Computed values

| formula | space group | theory | result |
|---|---|---|---|
| Cs₂HfO₃ | Cmcm | r2SCAN+rVV10 | calculated band gap 4.54 eV |
| perovskite TlMnF₃ | - | r2SCAN | electron density-of-states effective mass 1.13 m0; lightest principal electron mass 0.49 m0; largest principal value of the conduction-band effective mass tensor 0.49 m0; CB to CB+1 separation ΔE at the CBM k-point 1.39 eV; m*_DOS,h 32.93 m0; smallest principal effective mass of holes 9.19 m0 |
| LuBeF₅ | P4/n | r2SCAN | volumetric mass density 4.88 g/cm3; cohesion energy 5.76 eV per atom |
| delta-TiCu | - | PBEsol | compression modulus 140 GPa |